DFT results

At the r2SCAN meta-GGA level, TiLa4N5 in I4 shows a quadrupole coupling size (Ti) of 14.2 MHz and a highest NQR line (Ti) of 3.03 MHz. According to r2SCAN meta-GGA, Hf2NiB2 in Cmmm has a quadrupole coupling size (Ni) of 10.5 MHz, a highest NQR line (Ni) of 5.28 MHz, a field gradient Vzz (B) of 0.33 ×10²¹ V/m², a field gradient's asymmetry (B) of 0.59, a quadrupole coupling size (B) of 0.320 MHz and a highest NQR line (B) of 0.169 MHz. According to r2SCAN+rVV10, MgGeBr4 in C2/m has a quadrupole coupling size (Ge) of 4.07 MHz and a highest NQR line (Ge) of 0.679 MHz. According to r2SCAN meta-GGA, HfCrSb4 in Cm has a quadrupole coupling size (Cr) of 5.02 MHz and a highest NQR line (Cr) of 2.55 MHz. According to r2SCAN meta-GGA, SrTiPd6 in P4/mmm has a quadrupole coupling size (Ti) of 1.42 MHz and a highest NQR line (Ti) of 0.305 MHz. At the r2SCAN meta-GGA level, ScIrPtGa in Pmmm shows a quadrupole coupling size (Ga) of 10.6 MHz and a highest NQR line (Ga) of 5.63 MHz. According to r2SCAN meta-GGA, ZrLa4N5 in I4 has a quadrupole coupling size (Zr) of 47.6 MHz and a highest NQR line (Zr) of 14.3 MHz. At the r2SCAN meta-GGA level, LaCo2Cu in R-3m shows a quadrupole coupling size (Co) of 69.4 MHz, a highest NQR line (Co) of 14.9 MHz, a field gradient Vzz (Cu) of 5.65 ×10²¹ V/m², a field gradient's asymmetry (Cu) of 0.00, a quadrupole coupling size (Cu) of 30.0 MHz and a highest NQR line (Cu) of 15.0 MHz.